Compound, Space group, Functional, Result
PtZr3, "Pm-3n, no. 223", r²SCAN, cell volume 161.2 Å³; number of formula units Z 2
LuPt8, I4/mmm, r²SCAN, cell volume 286.0 Å³; number of atoms in the cell 18